Calculated properties

PBEsol gives CuW2Ta2 [No. 139] a K_0 of 245 GPa.
r2SCAN gives Sc7Pd3H8 [P4/mmm] a K_0 of 110 GPa.
r2SCAN predicts that Pd2RuTa [No. 123] has a K_0 of 253 GPa.
r2SCAN predicts that PbBaTe2 [No. 123] has a K_0 of 35 GPa.
MACE-MPA-0 (machine-learned potential) predicts that ZnPd3Mg2 [No. 123] (remark: doubtful: it relaxed to a cell whose proportions differ from the given one's by over 8%) has a K_0 of 98 GPa.
r2SCAN+rVV10 gives C12H19NOZn [P-1] a K_0 of 12 GPa.
r2SCAN predicts that NiTiY [No. 129] has a K_0 of 94 GPa.
r2SCAN predicts that CrNbB4 [No. 191] has a K_0 of 251 GPa.